DFT results

MnAsSe (P2_1/c) / r²SCAN / ΔEf: -0.5 eV atom⁻¹
Pt2CoNi3Cu2Ru8 (I4mm) / r²SCAN (remark: doubtful) / ΔEf: 0.2 eV atom⁻¹
SnPb7Si4 (P1) / r²SCAN / ΔEf: 0.2 eV atom⁻¹
RaSrF4 (I4_1/amd) / r²SCAN / ΔEf: -4.1 eV atom⁻¹